Calculations on Eu2Co3Ge5 (Ibam, orthorhombic) with PBE+U yield a lattice constant a of 9.851 Å, a lattice constant b of 12.19 Å and a lattice constant c of 5.799 Å.